Sc2RuGeSi [C2/m] by r2SCAN meta-GGA (remark: metallic, and in good metals electrons carry most of the heat) => ratio of bulk to shear moduli (K/G) 1.73, longitudinal sound velocity 6.30 km/s, sound velocity vT (shear mode) 3.60 km/s, mean sound speed 4.00 km/s, Debye temperature 459 K, κ_min 1.1 W m-1 K-1
CuY2Zn2 [C2/m, #12] by r2SCAN meta-GGA (remark: metallic, and in good metals electrons carry most of the heat) => ratio of bulk to shear moduli (K/G) 2.73, longitudinal sound velocity 4.22 km/s, sound velocity vT (shear mode) 2.09 km/s, mean sound speed 2.35 km/s, Debye temperature 255 K, κ_min 0.62 W m-1 K-1
Zr4In2CP [P-3m1] by r2SCAN meta-GGA (remark: metallic, and in good metals electrons carry most of the heat) => ratio of bulk to shear moduli (K/G) 1.62, longitudinal sound velocity 5.59 km/s, sound velocity vT (shear mode) 3.25 km/s, mean sound speed 3.61 km/s, Debye temperature 397 K, κ_min 0.92 W m-1 K-1
Dy2MoO6 [C2/c, #15] by r2SCAN meta-GGA => ratio of bulk to shear moduli (K/G) 2.22, longitudinal sound velocity 5.28 km/s, sound velocity vT (shear mode) 2.80 km/s, mean sound speed 3.13 km/s, Debye temperature 400 K, κ_min 1.1 W m-1 K-1
AuCa2Si3 [Fmmm, #69] by r2SCAN meta-GGA (remark: metallic, and in good metals electrons carry most of the heat) => ratio of bulk to shear moduli (K/G) 1.40, longitudinal sound velocity 5.63 km/s, sound velocity vT (shear mode) 3.40 km/s, mean sound speed 3.76 km/s, Debye temperature 404 K, κ_min 0.90 W m-1 K-1
Mg3Nb2O8 [C2/m] by r2SCAN meta-GGA => ratio of bulk to shear moduli (K/G) 2.07, longitudinal sound velocity 6.79 km/s, sound velocity vT (shear mode) 3.68 km/s, mean sound speed 4.11 km/s, Debye temperature 538 K, κ_min 1.5 W m-1 K-1
ordered Ba0.75Ca0.25F2 [I4/mmm, #139] by r2SCAN meta-GGA => ratio of bulk to shear moduli (K/G) 2.41, longitudinal sound velocity 4.71 km/s, sound velocity vT (shear mode) 2.44 km/s, mean sound speed 2.73 km/s, Debye temperature 309 K, κ_min 0.77 W m-1 K-1
Cs3SbO4 [Pnma] by r²SCAN+rVV10 => ratio of bulk to shear moduli (K/G) 2.57, longitudinal sound velocity 3.12 km/s, sound velocity vT (shear mode) 1.58 km/s, mean sound speed 1.77 km/s, Debye temperature 181 K, κ_min 0.41 W m-1 K-1
BeCdSe2 [Cm, #8] by r2SCAN meta-GGA => ratio of bulk to shear moduli (K/G) 2.19, longitudinal sound velocity 4.40 km/s, sound velocity vT (shear mode) 2.34 km/s, mean sound speed 2.61 km/s, Debye temperature 277 K, κ_min 0.64 W m-1 K-1
CoZr3 [Cmcm, #63] by r2SCAN meta-GGA (remark: metallic, and in good metals electrons carry most of the heat) => ratio of bulk to shear moduli (K/G) 2.50, longitudinal sound velocity 4.70 km/s, sound velocity vT (shear mode) 2.40 km/s, mean sound speed 2.69 km/s, Debye temperature 296 K, κ_min 0.72 W m-1 K-1